First-principles data

formula  space group  theory  result  experiment
intermetallic VCo₈  I4/mmm, tetragonal  r²SCAN  E_hull 44 meV atom⁻¹; crystal binding energy relative to isolated atoms 4.71 eV/atom; D(E_F) 0.64 per eV per atom; γ_band 13.59 mJ/(mol K²); density ρ 8.74 g/cc  -
Sr2ZnP  Amm2  r²SCAN+rVV10  E_hull 115 meV atom⁻¹; crystal binding energy relative to isolated atoms 3.06 eV/atom; D(E_F) 0.32 per eV per atom; γ_band 3.00 mJ/(mol K²); density ρ 4.12 g/cc  -
intermetallic RhSn₂  I4/mcm, tetragonal  r²SCAN  E_hull 51 meV atom⁻¹; crystal binding energy relative to isolated atoms 4.34 eV/atom; D(E_F) 0.39 per eV per atom; γ_band 2.76 mJ/(mol K²); density ρ 9.56 g/cc; ΔE_f with SOC -0.350 eV/atom  RhSn2 (CoGe2 type): density 9.39 g/cm³ (low-temperature form)
intermetallic Mg₃PdSn  Pmma, orthorhombic  r²SCAN  E_hull 95 meV atom⁻¹; crystal binding energy relative to isolated atoms 2.85 eV/atom; D(E_F) 0.28 per eV per atom; γ_band 3.35 mJ/(mol K²); density ρ 4.80 g/cc; ΔE_f with SOC -0.347 eV/atom  -
Cr4GaAl  Cmmm  r²SCAN  E_hull 23 meV atom⁻¹; crystal binding energy relative to isolated atoms 3.50 eV/atom; D(E_F) 0.18 per eV per atom; γ_band 2.52 mJ/(mol K²); density ρ 6.28 g/cc  -
copper nickel cobalt selenide CuNiCo₄Se₈  F4̄3m, cubic  r²SCAN  E_hull 4 meV atom⁻¹; crystal binding energy relative to isolated atoms 3.76 eV/atom; D(E_F) 0.54 per eV per atom; γ_band 17.8 mJ/(mol K²); density ρ 6.79 g/cc  -
Ti6IrBi2  P-62m  r²SCAN  E_hull 63 meV atom⁻¹; crystal binding energy relative to isolated atoms 4.78 eV/atom; D(E_F) 0.41 per eV per atom; γ_band 8.73 mJ/(mol K²); density ρ 8.72 g/cc; ΔE_f with SOC -0.343 eV/atom  -
intermetallic MgCu₂Au₂  C2/m, monoclinic  r²SCAN  E_hull 59 meV atom⁻¹; crystal binding energy relative to isolated atoms 3.50 eV/atom; D(E_F) 0.27 per eV per atom; γ_band 3.25 mJ/(mol K²); density ρ 12.03 g/cc; ΔE_f with SOC -0.239 eV/atom  -
intermetallic BaAg₄Al₄  P4₂/nmc, tetragonal  r²SCAN  E_hull 45 meV atom⁻¹; crystal binding energy relative to isolated atoms 3.27 eV/atom; D(E_F) 0.40 per eV per atom; γ_band 8.46 mJ/(mol K²); density ρ 6.12 g/cc  -
Sc4Au5In  P4/mmm  r²SCAN  E_hull 81 meV atom⁻¹; crystal binding energy relative to isolated atoms 4.33 eV/atom; D(E_F) 0.54 per eV per atom; γ_band 12.8 mJ/(mol K²); density ρ 10.88 g/cc; ΔE_f with SOC -0.789 eV/atom  -
intermetallic Ti₃Co  Pnma, orthorhombic  r²SCAN  E_hull 96 meV atom⁻¹; crystal binding energy relative to isolated atoms 4.80 eV/atom; D(E_F) 1.02 per eV per atom; γ_band 9.60 mJ/(mol K²); density ρ 5.46 g/cc  -
1T-Nb2CS2  P-3m1  r²SCAN+rVV10  E_hull 36 meV atom⁻¹; crystal binding energy relative to isolated atoms 6.53 eV/atom; D(E_F) 0.29 per eV per atom; γ_band 3.40 mJ/(mol K²); density ρ 5.41 g/cc  -
intermetallic Mg₄Pd₅Ga  P4/mmm, tetragonal  r²SCAN  E_hull 15 meV atom⁻¹; crystal binding energy relative to isolated atoms 3.72 eV/atom; D(E_F) 0.37 per eV per atom; γ_band 8.6 mJ/(mol K²); density ρ 7.51 g/cc  -
BiFeSbO6  P312  r²SCAN+U  E_hull 62 meV atom⁻¹; D(E_F) 0.14 per eV per atom; γ_band 2.97 mJ/(mol K²); density ρ 7.10 g/cc; ΔE_f with SOC -1.424 eV/atom  -
intermetallic Ca₂YHfBi₄  P2/m, monoclinic  r²SCAN+rVV10  E_hull 26 meV atom⁻¹; crystal binding energy relative to isolated atoms 4.02 eV/atom; D(E_F) 0.28 per eV per atom; γ_band 5.20 mJ/(mol K²); density ρ 7.97 g/cc; ΔE_f with SOC -0.819 eV/atom  -
intermetallic La₂Pt₄AgAl₃  P4̄m2, tetragonal  r²SCAN  E_hull 60 meV atom⁻¹; crystal binding energy relative to isolated atoms 5.46 eV/atom; D(E_F) 0.54 per eV per atom; γ_band 12.6 mJ/(mol K²); density ρ 10.46 g/cc; ΔE_f with SOC -1.017 eV/atom  -
Ti₂SbSe₆  C2/m, monoclinic  r²SCAN+rVV10  E_hull 35 meV atom⁻¹; crystal binding energy relative to isolated atoms 4.12 eV/atom; D(E_F) 0.24 per eV per atom; γ_band 5.13 mJ/(mol K²); density ρ 5.26 g/cc; ΔE_f with SOC -0.912 eV/atom  -
intermetallic BaAu₂SnBi  I4̄m2, tetragonal  r²SCAN+rVV10  E_hull 68 meV atom⁻¹; crystal binding energy relative to isolated atoms 3.73 eV/atom; D(E_F) 0.36 per eV per atom; γ_band 4.25 mJ/(mol K²); density ρ 10.44 g/cc; ΔE_f with SOC -0.552 eV/atom  -
strontium iridium palladium germanide SrIrPdGe₂  P4/nmm, tetragonal  r²SCAN  E_hull 38 meV atom⁻¹; crystal binding energy relative to isolated atoms 4.84 eV/atom; D(E_F) 0.54 per eV per atom; γ_band 6.30 mJ/(mol K²); density ρ 9.13 g/cc; ΔE_f with SOC -0.681 eV/atom  -
SrAlSn3  C2/m  r²SCAN  E_hull 134 meV atom⁻¹; crystal binding energy relative to isolated atoms 3.26 eV/atom; D(E_F) 0.37 per eV per atom; γ_band 4.30 mJ/(mol K²); density ρ 5.55 g/cc; ΔE_f with SOC -0.228 eV/atom  -
intermetallic Zr₃Fe₈Ga  R3m, rhombohedral  r²SCAN  E_hull 57 meV atom⁻¹; crystal binding energy relative to isolated atoms 4.94 eV/atom; D(E_F) 0.56 per eV per atom; γ_band 15.8 mJ/(mol K²); density ρ 7.63 g/cc  -
intermetallic TbCoGa  Pnma, orthorhombic  r²SCAN  E_hull 100 meV atom⁻¹; D(E_F) 0.48 per eV per atom; γ_band 3.36 mJ/(mol K²); density ρ 9.01 g/cc; M_tot (excl. 4f) 0.00 μB per formula unit  -
intermetallic Ca₄AuZn₂  I4/mmm, tetragonal  r²SCAN  E_hull 101 meV atom⁻¹; crystal binding energy relative to isolated atoms 2.43 eV/atom; D(E_F) 0.60 per eV per atom; γ_band 9.87 mJ/(mol K²); density ρ 4.20 g/cc; ΔE_f with SOC -0.331 eV/atom  -
L12 Al₃Li  -  r²SCAN  E_hull 12 meV atom⁻¹; crystal binding energy relative to isolated atoms 3.17 eV/atom; D(E_F) 0.30 per eV per atom; γ_band 2.84 mJ/(mol K²); density ρ 2.28 g/cc  -